First-principles data

Formula, Space group, Method, Result
ZrNbAlC, P-6m2, SevenNet-l3i5 (machine-learned potential), unit cell volume 127.8 Å³; number of atoms in the cell 8
LaMgPt2Zn2, P-3m1, r²SCAN, unit cell volume 115.4 Å³; number of atoms in the cell 6
Ga4 In2 P1 Sb5, P3m1, MACE-MPA-0 (machine-learned potential), unit-cell volume (Z = 1) 363.3 Å³; volume per atom 30.27 Å³
Li1 N1 Sr1, P4₂/mmc, r2SCAN+rVV10, conventional cell volume 107.7 Å³; number of atoms in the cell 6; volume per atom 17.96 Å³